Computed values

MgTiNi2Sb2 (I-42d); HSE06 + SOC; intrinsic thermopower at 300 K 92 uV/K; intrinsic thermopower at 600 K 52 uV/K; intrinsic thermopower at 900 K 63 uV/K